Calculated properties

formula  space group  theory  result
CsRbNa2SeS  Pmm2  r2SCAN  unit cell volume 184.5 Å³; number of formula units Z 1
La2Ni2GeP  #38  r2SCAN  unit cell volume 241.9 Å³; number of atoms in the cell 12; volume per atom 20.16 Å³
L12 Fe3Pt  Pm-3m  MACE-MPA-0 (machine-learned potential)  unit cell volume (Z = 1) 52.34 Å³; volume per atom 13.09 Å³
Ca2NiMoO6  #225  PBE+U  unit cell volume 478.8 Å³; number of formula units Z 4
MnNi  #123  PBEsol  unit cell volume 22.10 Å³; number of atoms in the cell 2
BaGa2As2  P2/m  r2SCAN+rVV10  unit cell volume (Z = 4) 512.4 Å³
dinickel silicide  #189  r2SCAN  unit cell volume 96.48 Å³; number of formula units Z 3; volume per atom 10.72 Å³
fluorite-type tin(IV) oxide  #225  rev-vdW-DF2  unit cell volume 139.9 Å³; number of atoms in the cell 12
HfTaNb2N4  #156  PBE  unit cell volume (8 atoms) 87.72 Å³
Be2Zn3S5  #160  PBEsol  unit cell volume (hexagonal axes) 516.5 Å³; number of formula units Z 3
ZrTiNb2Ge2  #42  PBEsol  unit cell volume (24 atoms) 418.0 Å³
TiCdMg2  #123  PBEsol  unit cell volume (Z = 1) 76.83 Å³
FeI4  #121  LDA  unit cell volume 332.5 Å³; number of formula units Z 2
La3S4  R-3m  r2SCAN+rVV10  unit cell volume (hexagonal axes) 594.2 Å³; number of atoms in the cell 21
KCaPO4  #62  r2SCAN  unit cell volume 360.9 Å³; number of formula units Z 4
Hf2CCl2  #166  rev-vdW-DF2  unit cell volume (hexagonal axes, 15 atoms) 266.7 Å³